[HSE] C15 TaV2 in Fd-3m: conventional cell volume (24 atoms) = 354.1 Å³
[r²SCAN] InGa2Al2P5 in C2221, #20: unit-cell volume = 853.9 Å³, number of formula units Z = 4, volume per atom = 21.35 Å³
[r²SCAN] Na3AlF6 in R-3, #148: cell volume (hexagonal axes, 30 atoms) = 354.9 Å³
[r²SCAN] Mg14CdBi in P-6m2, #187: volume of the conventional unit cell = 363.8 Å³, number of atoms in the cell = 16